Sr<sub>2</sub>Mo<sub>0.5</sub>Ru<sub>0.5</sub>O<sub>4</sub> in Immm, random substitutional alloy; r2SCAN+U (remark: One of its two starts of the spins gave no result, and may have been far lower, so its energies are only upper limits); mean abs. μ<sub>spin</sub> in Mo spheres: 0.76 μB; mean abs. μ<sub>spin</sub> in Ru spheres: 0.63 μB; mean abs. μ<sub>spin</sub> in O spheres: 0.05 μB
Fe<sub>0.75</sub>Co<sub>0.25</sub>B in Pnma, random substitutional alloy; r2SCAN meta-GGA; mean abs. μ<sub>spin</sub> in Fe spheres: 1.97 μB; mean abs. μ<sub>spin</sub> in Co spheres: 0.48 μB